r²SCAN predicts that the (11-20) surface of rhombohedral Ga4 In1 P1 Sb4 (R3m) (4.3 Å slab) has a surface energy σ of 0.39 J/m2. r2SCAN+rVV10 with HSE06 band edges gives Eu$_\text{Ag}$ in tetragonal Ag1 Ga1 Se4 Si1 (I-4) a FWHM at 300 K of the luminescence from hole capture by a centre of charge -1 of 0.42 eV. r2SCAN+SOC gives the (11-20) surface of trigonal P2 Ti1 W1 (P-3m1) (11.2 Å slab) an average DOS within approximately ±0.2 eV of the Fermi level of 0.629 states/eV per atom. r²SCAN predicts that PrBS3 (Pna21) (at 600 K) has a cubic-to-harmonic force ratio in percent at classical thermal displacements of 23, a percentage contribution of four-phonon processes to the scattering of heat-carrying phonons of 15 and a percentage contribution of tunneling to thermal conductivity of 28. r²SCAN predicts that cubic Co2 Ga1 Hf1 (Fm-3m) has a softest optical mode frequency at q = 0 (negative if unstable) of 189.8 cm⁻¹. r²SCAN gives monoclinic GaNbO$_4$ (gallium niobate) (C2/m) a stiffness coefficient c$_{11}$ of 267 GPa, a stiffness coefficient c$_{12}$ of 151 GPa, a stiffness coefficient c$_{13}$ of 126 GPa, a stiffness coefficient c$_{22}$ of 325 GPa, a stiffness coefficient c$_{23}$ of 112 GPa and a stiffness coefficient c$_{33}$ of 325 GPa. HSE06 predicts that tetragonal Ag2 As1 Rb1 S4 (I-42m) has a computed E$_g$ of 1.70 eV. r²SCAN predicts that rhombohedral N1 Sc7 (R-3m) has a ΔH$_f$ of -0.48 eV/atom.